* V2Nb2GeSi [P4mm]: r2SCAN meta-GGA incompressibility 190 GPa